Compound; Space group; Case; Theory; Volume [Å^3/atom]
CaMg8Sr3; R3m; -; r2SCAN; 31
AlRu2Sc; Fm-3m; -; r2SCAN; 15
Pt4TaV3; Fmm2; -; r²SCAN+D3(BJ); 14
CsTl3Br6; P21/c; -; r²SCAN+rVV10; 36
Ca2FeO6Pt; R-3; -; PBEsol; 11
Hf2GeSiO8; C2/m; -; BEEF-vdW; 11
PdPt2Sb2; R-3m; -2% uniaxial strain along [11-20]; SG4; 19
Ag2Au3; I4/mmm; -; EAM (force field); 17
WMoB; Fmmm; -; r2SCAN; 12
BaPdSn2; Cmcm; -; OFR2; 27
NiZn4Zr5; P4/mmm; (001) in-plane biaxial strain of +0.8%; PBEsol; 17
silver tetracyanoborate; P-43m; uniaxial strain ∥ [001]: -2%; SevenNet-l3i5 (machine-learned potential); 19
sodium yttrium borohydride; C222_1; -; r2SCAN; 11
AuClS2; C222_1; uniaxial strain ∥ [100]: +0.5%; rev-vdW-DF2; 25
Ir3RuO8; R-3; -; PBEsol; 10
Ba2HSb; P4/nmm; -; LDA; 30